Simulation summary

Within DFT-r2SCAN, La3RhSe2 (space group I4/mmm) is found to have a formation energy from the elements of -1.74 eV atom⁻¹.
Ni(SeO3)2 (space group #14) was studied in r2SCAN+U, where its average Ni Bader charge equals 1.59 e, its average Se Bader charge equals 2.11 e and its average O Bader charge equals -0.97 e.